DFT results

| compound | symmetry | case | method | remark | result |
|---|---|---|---|---|---|
| Al4InP4Sb | I-4 | - | rev-vdW-DF2 | doubtful | mean electron mass 0.34 m_e |
| Co1 Fe5 Ni2 | I4/mmm | +1% biaxial strain in the (001) plane | r2SCAN | - | net moment 2.11 μB/atom |
| Ga7 Ti1 | Fm-3m | - | OFR2 | - | calculated band gap 0.00 eV |
| AlSb/In0.125Ga0.875As0.25Sb0.75 on InAs(001) | - | - | HSE06 + spin-orbit coupling | - | electron barrier from the first layer into the second -0.731 eV; hole barrier from the first layer into the second -0.344 eV; calculated first layer's gap 1.419 eV; calculated second layer's gap 0.344 eV |
| Ba4 Ca15 Sr1 | P4/mmm | - | r2SCAN | - | mean Bader basin volume (Ba) 42.7 Å³; mean Bader basin volume (Sr) 32.1 Å³; mean Bader basin volume (Ca) 50.6 Å³ |
| C2 Ge1 Si11 | R3m | -2.4% uniaxial strain along [0001] | r2SCAN | - | lattice constant a 3.672 Å; lattice constant c 61.91 Å; density 2.795 g/cm³; mean distance to the nearest neighbour 2.158 Å; shortest distance from Ge to its first shell of neighbours 2.292 Å; longest distance from Ge to its first shell of neighbours 2.334 Å |
| In1 Pd2 Sn1 | Pmmn | - | r2SCAN | - | unscreened plasma energy of free electrons 6.87 eV; least unscreened plasma energy over polarisations 5.15 eV; lowest plasmon 9.58 eV; plasmonic quality −ε1/ε2 at 633 nm 1.5; sunlight absorbed by an opaque piece 28 % |
| Ba1 Ga1 Sn3 | I4mm | - | r2SCAN | - | interband ε2 (3 eV) 16; interband ε2 (5 eV) 5.3 |